Calculated properties

At the Boltzmann equation in r2SCAN+rVV10 level, BaGeAs2 (I-42d, No. 122) (temperature: 300) shows a mean lattice thermal conductivity in r2SCAN with dispersion forces at 300 K of 0.81 W/(m K), a lattice thermal conductivity in its worst direction at 300 K by the Boltzmann equation in r2SCAN of 0.56 W/(m K), a ratio of the best direction's lattice thermal conductivity to the worst's at 300 K by the Boltzmann equation in r2SCAN of 1.66, a mean width of the phonons, as a share of their frequency, at 300 K by the Boltzmann equation in r2SCAN of 3.88 % and a share of the lattice thermal conductivity that is tunnelling between modes at 300 K by the Boltzmann equation in r2SCAN of 16.30 %.
According to r2SCAN, Zn5TeSe4 (I-4m2) (at 300 K) has a lattice thermal conductivity (a) of 13 W/(m K), a lattice thermal conductivity (b) of 13 W/(m K) and a lattice thermal conductivity (c) of 8.6 W/(m K).
At the r2SCAN level, Dy11Ni4In9 (Cmmm, No. 65) shows a states at the Fermi level per eV per atom of its element (Dy 5d) of 0.65, a states at the Fermi level per eV per atom of its element (Ni 3d) of 0.25, a states at the Fermi level per eV per atom of its element (In 5s) of 0.033 and a states at the Fermi level per eV per atom of its element (In 5p) of 0.27.
According to HSE06, CaMg5Ag2 (100) (Immm, No. 71) (5.4-Å-thick slab) (remark: doubtful: it includes the strain energy of another functional's geometry) has a surface energy of 0.72 J/m².
At the r2SCAN level, PbLaO2Cl (P21/m, No. 11) shows a volume of 22.7 Å³ per atom.
According to r2SCAN with spin–orbit coupling, Co(SO4)2 (C2/m) has a magnetic anisotropy constant of 0.20 MJ/m³ and a magnetic anisotropy energy of 0.17 meV per magnetic atom.
At the PBEsol level, V5Ru (Cmmm, No. 65) (biaxial ε_∥ = +1.5%, (100) plane) shows a lowest optical phonon at the zone centre (negative if imaginary) of 208.9 cm⁻¹.
At the r2SCAN level, TaNiSi (Pnma, No. 62) shows a states at the Fermi level per eV per atom of its element (Ta 5d) of 0.75, a states at the Fermi level per eV per atom of its element (Ni 3d) of 0.59 and a states at the Fermi level per eV per atom of its element (Si 3p) of 0.15.
At the EAM (force field) level, Pt4Au (R-3m, No. 166) shows a lowest optical phonon at the zone centre (negative if imaginary) of 33.69 cm⁻¹.
According to r2SCAN with spin–orbit coupling, Mn2FeIr (I-4m2, No. 119) has an orbital moments (spins along c, Fe) of 0.082 μB and an orbital moments (spins along a, Fe) of 0.094 μB.
At the PBEsol level, neutral O in an interstitial position in Ca2Ir2GaSi (P4mm, No. 99) (periodic cell with 24 atoms) shows a density of states within about 0.4 eV of the Fermi level of 0.409 states/eV per atom.
According to r2SCAN, La2Co2Al2C (C2/m) has an elastic constant (C44) of 42.3 GPa, an elastic constant (C55) of 26.1 GPa, an elastic constant (C66) of 39.3 GPa, an elastic constant (C15) of -6.0 GPa, an elastic constant (C25) of 0.1 GPa and an elastic constant (C35) of -20.1 GPa.
At the r2SCAN+rVV10 level, C16H16S2 (P21/c, No. 14) shows a hole mass (normal to the bc plane) of 1.9 m_e, a hole mass (along c) of 4.4 m_e and a hole mass (along b) of 7.9 m_e.
According to HSE06, K2CrI4 (I4/mmm, No. 139) has a computed gap of one spin of 4.48 eV.
According to r2SCAN+rVV10, RbLuSe2 (R-3m, No. 166) (at a temperature of 600 K) has a lattice thermal conductivity within one 100 nm grain (a) of 1.6 W/(m K), a lattice thermal conductivity within one 100 nm grain (b) of 1.6 W/(m K) and a lattice thermal conductivity within one 100 nm grain (c) of 0.91 W/(m K).
According to r2SCAN, BaMg2P2O8 (P-3, No. 147) has an electron effective mass of 0.53 electron masses.
According to r2SCAN+rVV10, Rb3Sc3HfSe8 (R-3m, No. 166) has an isochoric specific heat at 298 K of 0.298 J/(g K).
According to Boltzmann equation in r2SCAN, PdSi12As6 (R-3) (temperature: 300) has a mean lattice thermal conductivity at 300 K by the Boltzmann equation in r2SCAN of 2.47 W/(m K), a lattice thermal conductivity in r2SCAN at 300 K in the worst direction of 0.38 W/(m K), a ratio of the lattice thermal conductivity in r2SCAN at 300 K in the best direction to that in the worst of 9.2, a mean width of the phonons, as a share of their frequency, in r2SCAN at 300 K of 3.7 % and a share of the lattice thermal conductivity that is tunnelling between modes at 300 K by the Boltzmann equation in r2SCAN of 15.44 %.
At the r2SCAN level, BiCuMo2O8 (P1) shows an elastic constant (C11) of 153 GPa, an elastic constant (C12) of 79.8 GPa, an elastic constant (C13) of 48.5 GPa, an elastic constant (C22) of 196 GPa, an elastic constant (C23) of 74.9 GPa and an elastic constant (C33) of 104 GPa.
According to PBEsol, CsZnSbCl6 (P312) has a lowest optical phonon at the zone centre (negative if imaginary) of 19.69 cm⁻¹, a mean electronic relative permittivity of 3.205, a long-wavelength refractive index (mean over directions) of 1.790 and a birefringence (extraordinary less ordinary index) of -0.210.
At the r2SCAN level, Co2SiP (P21/c) shows a states at the Fermi level per eV per atom of its element (Co 3d) of 0.22, a states at the Fermi level per eV per atom of its element (Si 3p) of 0.073 and a states at the Fermi level per eV per atom of its element (P 3p) of 0.087.
According to r2SCAN, Ca2InGaO5 (Cmc21) has a distance to the next valence band of 0.07 eV.
At the HSE06 with spin–orbit coupling level, the interface of InAs with In0.6875Al0.3125As0.6875Sb0.3125, coherently strained to (110)-oriented InAs shows an electron barrier from the first layer into the second of 0.493 eV, a hole barrier from the first layer into the second of -0.159 eV, a computed first layer's gap of 0.300 eV and a computed second layer's gap of 0.634 eV.
At the r2SCAN level, Ca2Mg3Cu2Ga (Cm, No. 8) shows a resistivity times mean free path along worst axis of 27.4 ×10⁻¹⁶ Ω m².